Calculated properties

DFT-r2SCAN predicts that La3Ag2In7 (R-3m) has an electrons per atom (filled shells, La 5d) of 2.2, a band centre from the Fermi level (filled shells, La 5d) of -1.69 eV, an electrons per atom (filled shells, La 4f) of 0.1, a band centre from the Fermi level (filled shells, La 4f) of -1.21 eV, an electrons per atom (filled shells, Ag 4d) of 9.7 and a band centre from the Fermi level (filled shells, Ag 4d) of -5.30 eV. DFT-r2SCAN predicts that Ba3In2Sn7 (R-3m) has an electrons per atom (filled shells, Ba 5p) of 6.0, a band centre from the Fermi level (filled shells, Ba 5p) of -14.57 eV, an electrons per atom (filled shells, In 5s) of 1.4, a band centre from the Fermi level (filled shells, In 5s) of -4.84 eV, an electrons per atom (filled shells, In 5p) of 1.9 and a band centre from the Fermi level (filled shells, In 5p) of -3.82 eV. DFT-r2SCAN predicts that Sc<sub>2</sub>Rh<sub>3</sub>Si<sub>5</sub> (Ibam) has an electrons per atom (filled shells, Sc 3d) of 1.9, a band centre from the Fermi level (filled shells, Sc 3d) of -2.23 eV, an electrons per atom (filled shells, Rh 4d) of 8.4, a band centre from the Fermi level (filled shells, Rh 4d) of -3.73 eV, an electrons per atom (filled shells, Si 3p) of 2.8 and a band centre from the Fermi level (filled shells, Si 3p) of -4.25 eV. r2SCAN+rVV10 gives Sn<sub>4</sub>As<sub>3</sub> (R-3m) an electrons per atom (filled shells, Sn 5s) of 1.6, a band centre from the Fermi level (filled shells, Sn 5s) of -6.57 eV, an electrons per atom (filled shells, Sn 5p) of 2.1, an electrons per atom (filled shells, As 4s) of 1.6, a band centre from the Fermi level (filled shells, As 4s) of -10.89 eV and an electrons per atom (filled shells, As 4p) of 3.6. r2SCAN+rVV10 predicts that LaBi2Cu2O4Se2 (I4/mmm) has an electrons per atom (filled shells, Bi 6p) of 1.5, a band centre from the Fermi level (filled shells, Bi 6p) of -4.50 eV, an electrons per atom (filled shells, Cu 3d) of 9.7, a band centre from the Fermi level (filled shells, Cu 3d) of -2.34 eV, an electrons per atom (filled shells, O 2p) of 4.9 and a band centre from the Fermi level (filled shells, O 2p) of -3.28 eV. DFT-r2SCAN predicts that Mo<sub>3</sub>CoPtN (P2<sub>1</sub>3) has an electrons per atom (filled shells, Mo 4d) of 5.0, a band centre from the Fermi level (filled shells, Mo 4d) of -3.10 eV, an electrons per atom (filled shells, Co 3d) of 7.7, a band centre from the Fermi level (filled shells, Co 3d) of -2.49 eV, an electrons per atom (filled shells, Pt 5d) of 8.8 and a band centre from the Fermi level (filled shells, Pt 5d) of -4.30 eV. r2SCAN+rVV10 gives Y<sub>3</sub>Te<sub>2</sub>Se (C2/m) an electrons per atom (filled shells, Y 4d) of 2.3, an electrons per atom (filled shells, Te 5s) of 1.6, a band centre from the Fermi level (filled shells, Te 5s) of -12.82 eV, an electrons per atom (filled shells, Te 5p) of 4.6, a band centre from the Fermi level (filled shells, Te 5p) of -4.44 eV and an electrons per atom (filled shells, Se 4p) of 4.5. DFT-r2SCAN gives Cs3SrCu2(SCN)7 (I-42m) an electrons per atom (filled shells, N 2p) of 3.7, a band centre from the valence band top (filled shells, N 2p) of -4.12 eV, an electrons per atom (filled shells, S 3p) of 4.4 and a band centre from the valence band top (filled shells, S 3p) of -3.44 eV. r2SCAN+rVV10 gives Pt<sub>2</sub>Bi<sub>3</sub>Sb (P2<sub>1</sub>) an electrons per atom (filled shells, Pt 5d) of 9.0, a band centre from the Fermi level (filled shells, Pt 5d) of -3.64 eV, an electrons per atom (filled shells, Bi 6s) of 1.8, a band centre from the Fermi level (filled shells, Bi 6s) of -11.00 eV, an electrons per atom (filled shells, Bi 6p) of 3.1 and a band centre from the Fermi level (filled shells, Bi 6p) of -3.09 eV. DFT-r2SCAN gives CePt<sub>2</sub>Ge<sub>2</sub> (P4/nmm) an electrons per atom (filled shells, Ce 5d) of 2.2, a band centre from the Fermi level (filled shells, Ce 5d) of -2.86 eV, an electrons per atom (filled shells, Ce 4f) of 1.2, a band centre from the Fermi level (filled shells, Ce 4f) of -0.51 eV, an electrons per atom (filled shells, Pt 5d) of 8.9 and a band centre from the Fermi level (filled shells, Pt 5d) of -3.98 eV. DFT-r2SCAN predicts that Y2AgIn3 (Fmmm) has an electrons per atom (filled shells, In 5p) of 2.3 and a band centre from the Fermi level (filled shells, In 5p) of -2.64 eV. DFT-r2SCAN gives Sc<sub>2</sub>Ni<sub>3</sub>Ge<sub>5</sub> (Cmc2<sub>1</sub>) an electrons per atom (filled shells, Sc 3d) of 2.0, a band centre from the Fermi level (filled shells, Sc 3d) of -2.87 eV, an electrons per atom (filled shells, Ni 3d) of 8.9, a band centre from the Fermi level (filled shells, Ni 3d) of -2.86 eV, an electrons per atom (filled shells, Ge 4s) of 1.5 and a band centre from the Fermi level (filled shells, Ge 4s) of -9.42 eV. r2SCAN+U predicts that Dy<sub>2</sub>VO<sub>5</sub> (P2<sub>1</sub>/c) has an electrons per atom (filled shells, Dy 5d) of 1.2, a band centre from the valence band top (filled shells, Dy 5d) of -4.47 eV, an electrons per atom (filled shells, V 3d) of 3.0, a band centre from the valence band top (filled shells, V 3d) of -3.98 eV, an electrons per atom (filled shells, O 2p) of 4.9 and a band centre from the valence band top (filled shells, O 2p) of -3.95 eV. r2SCAN+rVV10 predicts that ThNBr (P4/nmm) has an electrons per atom (filled shells, Th 6d) of 1.9, a band centre from the valence band top (filled shells, Th 6d) of -2.78 eV, an electrons per atom (filled shells, Th 5f) of 0.7, a band centre from the valence band top (filled shells, Th 5f) of -1.30 eV, an electrons per atom (filled shells, N 2p) of 3.8 and a band centre from the valence band top (filled shells, N 2p) of -1.45 eV. DFT-r2SCAN predicts that K<sub>2</sub>C<sub>3</sub>O<sub>5</sub>N<sub>4</sub> (P2<sub>1</sub>/c) has an electrons per atom (filled shells, K 3p) of 6.0, a band centre from the valence band top (filled shells, K 3p) of -12.20 eV, an electrons per atom (filled shells, C 2p) of 2.1, a band centre from the valence band top (filled shells, C 2p) of -4.99 eV, an electrons per atom (filled shells, O 2p) of 4.5 and a band centre from the valence band top (filled shells, O 2p) of -3.75 eV. DFT-r2SCAN predicts that Pd2CuAs (Fm-3m) has an electrons per atom (filled shells, Pd 4d) of 9.3, a band centre from the Fermi level (filled shells, Pd 4d) of -3.23 eV, an electrons per atom (filled shells, Cu 3d) of 9.8, a band centre from the Fermi level (filled shells, Cu 3d) of -2.52 eV, an electrons per atom (filled shells, As 4s) of 1.7 and a band centre from the Fermi level (filled shells, As 4s) of -11.45 eV. r2SCAN+rVV10 gives CsTl<sub>2</sub>AcBr<sub>6</sub> (R3) an electrons per atom (filled shells, Ac 5f) of 0.4, a band centre from the valence band top (filled shells, Ac 5f) of -1.40 eV, an electrons per atom (filled shells, Br 4p) of 5.4 and a band centre from the valence band top (filled shells, Br 4p) of -1.55 eV. r2SCAN+rVV10 gives C8H8EuNO9 (P-1) an electrons per atom (filled shells, Eu 4f) of 6.2, a band centre from the valence band top (filled shells, Eu 4f) of -0.99 eV, an electrons per atom (filled shells, C 2p) of 2.5, a band centre from the valence band top (filled shells, C 2p) of -5.38 eV, an electrons per atom (filled shells, O 2p) of 4.7 and a band centre from the valence band top (filled shells, O 2p) of -3.24 eV. DFT-r2SCAN predicts that FeSn2 (C2/m) has an electrons per atom (filled shells, Fe 3d) of 6.8, a band centre from the Fermi level (filled shells, Fe 3d) of -2.56 eV, an electrons per atom (filled shells, Sn 5s) of 1.6, a band centre from the Fermi level (filled shells, Sn 5s) of -7.04 eV, an electrons per atom (filled shells, Sn 5p) of 2.6 and a band centre from the Fermi level (filled shells, Sn 5p) of -3.23 eV. DFT-r2SCAN gives Au4Al3Sn (Pmm2) an electrons per atom (filled shells, Sn 5p) of 2.6 and a band centre from the Fermi level (filled shells, Sn 5p) of -4.32 eV. DFT-r2SCAN predicts that HfNb<sub>3</sub>Mn<sub>8</sub> (Cm) has an electrons per atom (filled shells, Hf 5d) of 3.2, a band centre from the Fermi level (filled shells, Hf 5d) of -2.11 eV, an electrons per atom (filled shells, Nb 4d) of 4.4, a band centre from the Fermi level (filled shells, Nb 4d) of -1.93 eV, an electrons per atom (filled shells, Mn 3d) of 5.7 and a band centre from the Fermi level (filled shells, Mn 3d) of -2.85 eV. DFT-r2SCAN gives La<sub>12</sub>Cu<sub>5</sub>Ga (Immm) an electrons per atom (filled shells, La 5d) of 2.3, a band centre from the Fermi level (filled shells, La 5d) of -1.33 eV, an electrons per atom (filled shells, La 4f) of 0.1, a band centre from the Fermi level (filled shells, La 4f) of -1.12 eV, an electrons per atom (filled shells, Cu 3d) of 9.7 and a band centre from the Fermi level (filled shells, Cu 3d) of -3.30 eV. DFT-r2SCAN predicts that MnAgZn<sub>4</sub> (P4/mmm) has an electrons per atom (filled shells, Mn 3d) of 5.8, a band centre from the Fermi level (filled shells, Mn 3d) of -3.18 eV, an electrons per atom (filled shells, Ag 4d) of 9.9, a band centre from the Fermi level (filled shells, Ag 4d) of -5.47 eV, an electrons per atom (filled shells, Zn 3d) of 10 and a band centre from the Fermi level (filled shells, Zn 3d) of -7.86 eV. r2SCAN+rVV10 predicts that C<sub>6</sub>H<sub>4</sub>N<sub>2</sub>O (P2<sub>1</sub>/c) has an electrons per atom (filled shells, C 2p) of 2.6, a band centre from the valence band top (filled shells, C 2p) of -5.09 eV, an electrons per atom (filled shells, H 1s) of 0.6, a band centre from the valence band top (filled shells, H 1s) of -6.24 eV, an electrons per atom (filled shells, O 2p) of 4.5 and a band centre from the valence band top (filled shells, O 2p) of -2.53 eV.